First-principles data

Q: What does r²SCAN give for Ru₂TaGe (I4/mmm)?
A: The number of 4d electrons per ruthenium atom in filled states is 7.4, the occupied Ru 4d band centre relative to EF is -3.04 eV, the number of 5d electrons per tantalum atom in filled states is 3.7, the occupied Ta 5d band centre relative to EF is -3.74 eV, the number of 4s electrons per germanium atom in filled states is 1.3 and the occupied Ge 4s band centre relative to EF is -10.34 eV.

Q: What does HISS give for ordered La₂P₀.₅Sb₀.₅Bi (P2/m)?
A: The electronic density of states near the Fermi level (within about 0.4 eV) is 0.092 states/eV per atom.

Q: What does r2SCAN+rVV10 give for melt-quenched amorphous ZnO-GeO₂-WO₃ (25 mol% GeO₂ and 10 mol% WO₃, balance ZnO) (remark: a learned potential made the glass)?
A: The dens. is 5.418 g cm⁻³, the modulus of elasticity in tension is 76.2 GPa, the average cation coordination is 4.34, the average nearest-neighbor bond length is 1.914 Å and the formation energy per atom (E_form) is -1.76 eV per atom.

Q: What does r2SCAN+rVV10 give for Hg(AsF₆)F (P2₁/c)?
A: The number of 2p electrons per fluorine atom in filled states is 5.6 and the VBM-referenced center of mass of the occupied F 2p partial DOS is -2.46 eV.

Q: What does r2SCAN+rVV10 give for Rb2Pu2TiS6 (C2/m)?
A: The E_VBM − E_VBM(opposite spin) is 1.64 eV and the width of the fully spin-polarized energy window above the CBM is 0.41 eV.

Q: What does HSE06+D3(BJ) give for ordered Al₂S₂Te₀.₅Se₀.₅ (Cm)?
A: The K0 is 40 GPa.

Q: What does revTPSS give for CaCu₂Sn₂ (Cmcm) (remark: doubtful: it includes the strain energy of another functional's geometry)?
A: The formation energy per atom is -0.3 eV per atom.

Task: estimate the r²SCAN result for ErCuSi (P63/mmc).
Answer: DOS at the Fermi level 0.35 per eV per atom